Compound  Space group  Functional  Remark  Result
hexagonal calcium hydroxychloride  P6₃mc, #186  DFT (r2SCAN)  signs depend on the cell's orientation  r33 -3.15 pm/V; r51 -0.17 pm/V; r13 0.16 pm/V
rhombohedral Mg₂AlVO₆  R3, #146  DFT (r2SCAN)  signs depend on the cell's orientation  r33 13.2 pm/V; r13 12.0 pm/V; r51 6.22 pm/V; r22 2.03 pm/V; r11 1.48 pm/V; r41 -1.09 pm/V
orthorhombic Mg₂HgS₃  Fdd2, #43  DFT (r2SCAN)  signs depend on the cell's orientation  r13 -5.50 pm/V; r23 4.82 pm/V; r51 -3.91 pm/V; r42 3.83 pm/V; r33 -0.19 pm/V
triclinic Sc₁₁Nb₃O₂₄  P1, #1  DFT (r2SCAN)  signs depend on the cell's orientation  r52 -0.25 pm/V; r13 -0.24 pm/V; r62 -0.22 pm/V; r53 0.14 pm/V; r51 0.11 pm/V; r63 -0.08 pm/V
orthorhombic calcium tetraborate  Pmn2₁, #31  DFT (r2SCAN)  signs depend on the cell's orientation  r13 -1.22 pm/V; r23 -0.93 pm/V; r51 -0.79 pm/V; r42 -0.55 pm/V; r33 -0.50 pm/V
tetragonal CuGaSnS₄  I4̄, #82  DFT (r2SCAN)  signs depend on the cell's orientation  r63 3.53 pm/V; r41 2.85 pm/V; r13 -1.76 pm/V; r51 -1.68 pm/V
trigonal zinc sulphide  P3m1, #156  DFT (r2SCAN)  signs depend on the cell's orientation  r33 2.06 pm/V; r13 -1.00 pm/V; r51 -1.00 pm/V; r22 0.00 pm/V
cubic Zn₄Se₃S  P4̄3m, #215  DFT (r2SCAN)  signs depend on the cell's orientation  r41 2.26 pm/V
monoclinic FeTa₂S₆  Cm, #8  r²SCAN and r²SCAN+rVV10  signs depend on the cell's orientation  r21 -1.81 pm/V; r62 -1.81 pm/V; r11 1.79 pm/V; r31 0.75 pm/V; r33 -0.62 pm/V; r53 0.29 pm/V
monoclinic Zn₂Sn₂AsP₃  C2, #5  DFT (r2SCAN)  signs depend on the cell's orientation  r63 1.70 pm/V; r22 -0.13 pm/V
triclinic SrAg₂SiSe₃S  P1, #1  r²SCAN and r²SCAN+rVV10  signs depend on the cell's orientation  r61 -0.31 pm/V; r23 0.28 pm/V; r63 -0.25 pm/V; r33 -0.13 pm/V; r52 0.08 pm/V; r51 -0.06 pm/V
monoclinic LaTiTaO₆  C2, #5  DFT (r2SCAN)  signs depend on the cell's orientation  r43 -1.56 pm/V; r12 -1.00 pm/V; r32 -0.91 pm/V; r52 0.72 pm/V; r41 0.68 pm/V; r22 0.60 pm/V
Zn2GeS4  I-42m  DFT (r2SCAN)  signs depend on the cell's orientation  r41 -2.99 pm/V; r63 -2.81 pm/V
La3Y13O24  C2  DFT (r2SCAN)  signs depend on the cell's orientation  r32 -0.51 pm/V; r61 0.43 pm/V; r12 0.41 pm/V; r43 -0.27 pm/V; r22 -0.16 pm/V; r41 0.01 pm/V
monoclinic KYSiS₄  P2₁, #4  DFT (r2SCAN)  signs depend on the cell's orientation  r22 -2.34 pm/V; r32 0.88 pm/V; r52 -0.69 pm/V; r12 0.60 pm/V; r43 0.56 pm/V; r61 0.26 pm/V
tetragonal In₂GeTe₄  I4̄, #82  r²SCAN and r²SCAN+rVV10  signs depend on the cell's orientation  r51 -24.2 pm/V; r41 12.9 pm/V; r13 -9.02 pm/V; r63 -1.82 pm/V